Computed values

HSE06 gives Cl replacing O (next to 4 Ca) in tetragonal Ca2Ru2O7 [I41/amd] (1 out of 28) an electronic DOS in a window of about ±0.4 eV centered on the Fermi energy of 0.312 states/eV per atom. HSE06 predicts that monoclinic InNb(PO4)2 [C2/m] has a calculated band gap of 2.73 eV. r²SCAN+U predicts that Ca2Fe3O8 [P-1] has a maximum sphere-projected spin moment of 3.32 μB. r²SCAN+rVV10 gives rhombohedral ordered Ba3As0.5P1.5 [R3] a single-crystal elastic constant C11 of 47.8 GPa, a single-crystal elastic constant C12 of 29.0 GPa, a single-crystal elastic constant C13 of 21.6 GPa, a single-crystal elastic constant C33 of 33.2 GPa, a single-crystal elastic constant C44 of 8.9 GPa and a single-crystal elastic constant C14 of 0.7 GPa. r²SCAN+rVV10 predicts that monoclinic Rb3Nd2BiSe6 [C2/m] (remark: 4f levels left out) has a calculated band gap of 2.66 eV. r²SCAN+rVV10 predicts that rhombohedral La8P3NTe4 [R-3m] has a DOS(E_F) (with SOC) of 0.40 per eV per atom. r²SCAN gives tetragonal Ti5B2Bi [I4/mcm] a saturation magnetization of 0.20 T and a spin polarisation P(E_F) of -45 %. r²SCAN+D3(BJ)-ATM gives C2N2 [Pbca] (at 1 GPa) a cell volume per atom of 14.9 Å³ per atom. optB88-vdW predicts that MgLaCu2 [Fm-3m] (+1.2% biaxial strain in the (111) plane) has an electronic DOS in a window of about ±0.2 eV centered on the Fermi energy of 0.767 states/eV per atom, a mean magnitude of the group velocity on the Fermi surface of 4.075 10⁵ m/s and a direction-averaged in-plane stress σ_ip (positive for tension) of 0.569 GPa. r²SCAN gives orthorhombic BaTm2O4 [Pnma] (300 K) a phonon frequency below which 50% of the heat is carried of 58 cm-1 and a phonon frequency below which 90% of the heat is carried of 136 cm-1. r²SCAN+rVV10 predicts that triclinic C12H18O4 [P-1] has a conduction-band effective mass at 3° to the b direction of 40 m0. HSE06 predicts that O replacing N in monoclinic Cs2Pd(N3)4 [P21/c] (4e (0.23, 0.52, 0.08)) has a transition level ε(+/0) measured from the VBM of 1.59 eV, a transition level ε(+/0) measured down from the CBM of 1.41 eV, a transition level ε(0/-) measured from the VBM of 1.99 eV and a transition level ε(0/-) measured down from the CBM of 1.01 eV. HSE06 with spin–orbit coupling predicts that holes in Al4C2SeS [I-4] has a peak thermoelectric power factor per relaxation time at room temperature of 24 ×10¹⁰ W/(m K² s), a peak thermoelectric power factor per relaxation time at 600 K of 68 ×10¹⁰ W/(m K² s) and a peak thermoelectric power factor per relaxation time at 900 K of 110 ×10¹⁰ W/(m K² s). r²SCAN+rVV10 gives Ba3ZrAs3 [Cmce] a Ba 5p electron count per atom (filled states) of 6.0, a centre of gravity of the occupied Ba 5p states with respect to the top of the valence band of -14.40 eV, a Zr 4d electron count per atom (filled states) of 3.2, an As 4s electron count per atom (filled states) of 1.7, a centre of gravity of the occupied As 4s states with respect to the top of the valence band of -10.51 eV and an As 4p electron count per atom (filled states) of 4.6. r²SCAN+U gives monoclinic CsBaFe3F12 [C2/c] a net magnetization of 0.00 μ_B/atom. r²SCAN+rVV10 gives monoclinic Na2Cd3Br8 [C2/m] (remark: without LO-TO splitting) a highest Γ-point phonon frequency of 182 cm-1.